Computed values

MGGAC gives YFe₂Ge₂ (No. 139) a magnetic moment of 1.08 μ_B/atom. r2SCAN predicts that CoMnTe₆ (No. 148) has a magnetic moment of 0.00 μ_B/atom. r2SCAN gives RhGa3 (Cmcm) a magnetic moment of 0.00 μ_B/atom. r2SCAN predicts that Ti₃Si (No. 82) has a magnetic moment of 0.00 μ_B/atom. r2SCAN predicts that PdVS2 (R-3m) has a magnetic moment of 0.00 μ_B/atom. LDA+U gives Cu2CdSnO4 (C2) a magnetic moment of 0.12 μ_B/atom. r²SCAN+rVV10 predicts that LaYSiS₅ (No. 15) has a magnetic moment of 0.00 μ_B/atom. HSE06 predicts that Hf₂Mn₂Al₃ (No. 191) (remark: not the ground state) has a magnetic moment of 0.99 μ_B/atom. r2SCAN predicts that Sc₃Co₈In (No. 156) has a magnetic moment of 0.93 μ_B/atom. r2SCAN predicts that Hf2ZrCo (Pnma) has a magnetic moment of 0.00 μ_B/atom. rMS-RPBEl predicts that TaTi2 (Fd-3m) has a magnetic moment of 0.70 μ_B/atom. r²SCAN+rVV10 gives NaInSeS (No. 160) a magnetic moment of 0.00 μ_B/atom. r2SCAN gives Ca₂PtGa (No. 11) a magnetic moment of 0.06 μ_B/atom. r²SCAN+rVV10 gives CuInUTe3 (Cmcm) a magnetic moment of 0.33 μ_B/atom. r²SCAN+rVV10 predicts that La₈BiSb₅ (No. 82) has a magnetic moment of 0.12 μ_B/atom. r2SCAN predicts that La6Pt3Ag (P21/m) has a magnetic moment of 0.04 μ_B/atom.